Computed values

1. (110) Ir6Th2B surface (Fm-3m): DFT (r2SCAN) surface energy σ 2.14 J/m2
2. GaHgTlF6 (P312): DFT (PBEsol) second-order elastic constant C13 22.14 GPa, second-order elastic constant C33 27.58 GPa, second-order elastic constant C44 11.10 GPa, isotropic Poisson ratio (VRH) 0.371
3. Ca5SnCl12 (C2/m): r2SCAN+rVV10 energy above the convex hull 39 meV atom⁻¹, E_coh 4.19 eV/atom, density 2.48 g/cm3, formation energy with SOC -2.502 eV/atom
4. Tl2YbP2S7 (C2/m): r2SCAN+rVV10 magnetic moment per atom 0.00 Bohr magnetons per atom
5. LaPt2GaAl (P4/nmm): DFT (r2SCAN) Ga 4s electron count per atom (filled states) 1.2, occupied Ga 4s band center relative to the Fermi level -6.96 eV, Ga 4p electron count per atom (filled states) 2.2, occupied Ga 4p band center relative to the Fermi level -3.29 eV, Al 3p electron count per atom (filled states) 2.1, occupied Al 3p band center relative to the Fermi level -3.33 eV
6. SnCo4Ti3 (P4/mmm): r2SCAN+SOC cobalt orbital moment m_orb for S ∥ c 0.037 μB, local orbital moment on Co for spin quantisation along the a axis 0.038 μB
7. ScTaSbO6 (P42nm): DFT (r2SCAN) absorptive part of the interband relative permittivity at 0.5 eV 17, absorptive part of the interband relative permittivity at 0.75 eV 5.6, absorptive part of the interband relative permittivity at 1 eV 0.93, absorptive part of the interband relative permittivity at 1.25 eV 0.00, absorptive part of the interband relative permittivity at 1.5 eV 0.01, absorptive part of the interband relative permittivity at 2 eV 3.9
8. PtIrGe (F-43m): DFT (r2SCAN) DOS near EF (about ±0.2 eV) 0.302 states/eV per atom, average Fermi velocity 10.27 10⁵ m/s